Simulation summary

According to Boltzmann equation in r²SCAN, SnBe2SiP4 [P-4m2] (temperature: 300, grain: 20) has an average lattice thermal conductivity at 300 K from the Boltzmann transport equation with r2SCAN of 53.18 W/m-K, a lattice contribution to the thermal conductivity along the least conducting axis at 300 K, calculated by solving the BTE with the r²SCAN functional of 23.61 W/m-K, a max-to-min anisotropy ratio of the phonon thermal conductivity at 300 K from r²SCAN BTE calculations of 2.88, an average frequency-normalised phonon linewidth at 300 K (Boltzmann transport, r2SCAN) of 0.30 %, a wave-like tunneling fraction of the lattice thermal conductivity at 300 K from the Boltzmann transport equation with r2SCAN of 0.13 % and a r2SCAN orientationally averaged lattice thermal conductivity κ_lat for 20 nm grains at 300 K of 8.98 W/m-K. At the r²SCAN+rVV10 level, AuSe2Br [Cm] shows an imaginary part of the interband dielectric function at 0.5 eV of 2.4, an imaginary part of the interband dielectric function at 0.75 eV of 5.3, an imaginary part of the interband dielectric function at 1 eV of 12, an imaginary part of the interband dielectric function at 1.25 eV of 14, an imaginary part of the interband dielectric function at 1.5 eV of 19 and an imaginary part of the interband dielectric function at 2 eV of 17.